Simulation summary

C₁₀H₁₆N₄O₅ (space group C2/c) by r2SCAN + spin-orbit coupling → valence-band spin splitting 0.00 meV, VB spin-splitting coefficient α 0.00 eV Å, conduction-band spin splitting Δc 0.00 meV, CB spin-splitting coefficient α 0.00 eV Å
In₂PoS₂ (space group I4₁md) by r2SCAN + spin-orbit coupling → valence-band spin splitting 4 meV, VB spin-splitting coefficient α 0.20 eV Å, conduction-band spin splitting Δc 230 meV, CB spin-splitting coefficient α 2.0 eV Å